DFT results

At the r2SCAN shifted to the HSE06 gap level, BiMoO₄Br [C2/m, No. 12] shows a long-wavelength refractive index of 2.17, a high-frequency relative permittivity of 4.70, a RI at 589 nm of 2.25, a birefringence Δn at long wavelengths of 0.200, a 589 nm birefringence of 0.231 and an Abbe's number of 19.

According to r2SCAN+rVV10, Ag₂PbHgTe₄ [R3̄m, No. 166] has a crystal density of 8.66 g/cm³, an E_hull (compound itself excluded from the hull) of 79 meV per atom, a cohesive energy of 2.64 eV per atom and a DOS at the Fermi level of 0.60 per eV per atom.

At the r2SCAN level, Ni₂AuZn₈ [C2/m, No. 12] shows an electric field gradient (EFG) Vzz at nickel nuclei of -1.29 ×10²¹ V/m², a Ni-site field-gradient asymmetry parameter of 0.37, a Ni quadrupolar coupling magnitude of 5.07 MHz and a highest zero-field quadrupole resonance frequency of the Ni nuclei of 2.59 MHz.

According to r2SCAN+U, NbVO₄ [I4₁/a, No. 88] has a magnetization of 0.38 T.

According to r2SCAN+rVV10, C12H8CaN2O6 [P21/c] has a ΔE_hull of 327 meV per atom, a cohesive energy of 5.32 eV per atom and a crystal density of 1.86 g/cm³.

At the r2SCAN level, EuAmZr₂O₇ [Imma, No. 74] shows a magnitude of the Eu spin magnetic moment with spin-orbit coupling of 6.15 Bohr magnetons, a magnitude of the Am spin magnetic moment with spin-orbit coupling of 5.01 Bohr magnetons and a net spin moment μS from a spin-orbit calculation of 11.82 μB per formula unit.

At the r2SCAN level, Hf₄C₃S [P6₃/mmc, No. 194] shows a plasma frequency ωp of 2.78 eV, a √⟨v_F²⟩ of 4.41 ×10⁵ m/s, a resistivity–mean free path product (ρλ) of 31.0 ×10⁻¹⁶ Ω m², a minimum plasma frequency of 2.68 eV, a maximum Drude plasma frequency of 2.83 eV and a product of bulk resistivity and mean free path (ρ0λ) along the optimal axis of 30.0 ×10⁻¹⁶ Ω m².

According to r2SCAN, Zr₃NiIrAuAl₃ [P6̄, No. 174] has a CIE 1976 lightness of 80, a CIE 1976 a* coordinate of -4, a b* of 7 and a CIE 1976 a,b chroma of 8.